Calculated properties

## orthorhombic Co4FeNi3 (Pmm2, No. 25)
BLYP results
remark: another spin order may be lower
total magnetic moment per formula unit: 10.78 μ_B

## Ba5Pt2Ga2O5 (I4/mmm)
GGA-PBEsol results
magnetic moment: 0.00 μB per formula unit

## antiperovskite Fe4N
vdW-DF3-opt2 results
total spin moment per formula unit: 9.52 μB

## rhombohedral BaO6PbZr2 (R3, No. 146)
HSE results
total magnetic moment: 0.00 μB per formula unit

## cubic NiO (Fm-3m, No. 225)
r2SCAN0 results
remark: in its own antiferromagnetic order
net magnetic moment: 0.00 μB per formula unit

## orthorhombic Cu5InO4 (Pbcn, No. 60)
r²SCAN results
net magnetic moment: 0.00 μB/formula unit

## La3CI6 (P-1)
r2SCAN+rVV10 results
magnetic moment: 0.00 μB/formula unit

## Mn2SnTe4 (Cmmm)
LDA results
remark: not the ground state
net magnetic moment: 0.00 μB per formula unit

## trigonal BaCl6CrTl (P-31c, No. 163)
r2SCAN+U+rVV10 results
net moment per formula unit: 3.00 μB

## TaRh5Ga4 (P4/mmm)
r²SCAN results
net moment: 0.00 μB/formula unit

## rhombohedral Bi2FeO6Ru (R3, No. 146)
GGA-PBEsol results
remark: another spin order may be lower
magnetic moment: 3.91 μB per formula unit

## monoclinic F5Mo (C2/c, No. 15)
r2SCAN+rVV10 results
total magnetic moment: 1.00 μB/formula unit

## rhombohedral Hf3LiN4 (R-3m, No. 166)
r²SCAN results
magnetic moment: 0.00 μB/formula unit

## orthorhombic HgTe4Zn3 (Pmn21, No. 31)
r2SCAN+rVV10 results
total spin moment: 0.00 μB per formula unit

## orthorhombic BCoPd (Fdd2, No. 43)
r²SCAN results
total spin moment: 0.60 μB per formula unit

## Sc5Sn3 (P63/mcm)
GGA-PBEsol results
net moment: 0.00 μB/formula unit